Within r2SCAN, WFeLa3O6S3 (P63/m) is found to have a m_e* of 5.70 m_e.
Within r2SCAN, ordered Zn0.75Cd0.25Sb2 (P1) (remark: doubtful) is found to have a m_e* of 0.34 m_e.
Within PBEsol, In2BP3 (I-4m2) (remark: doubtful: the gap is so narrow that the bands may be inverted) is found to have a m_e* of 0.25 m_e.
Within r2SCAN, PbHgSSe (P63mc) is found to have a m_e* of 0.17 m_e.
RbTl2MoF6 (rubidium thallium molybdenum fluoride) (P21/c) was studied in r²SCAN+U, where its m_e* equals 0.57 m_e.
YTbO2Te (P21/m) was studied in r2SCAN, where its m_e* equals 0.68 m_e.
Within r2SCAN, YNb3Se6 (P63/mcm) is found to have a m_e* of 0.51 m_e.
Fr3WF8 (I-42m) was studied in r²SCAN+U, where its m_e* equals 3.40 m_e.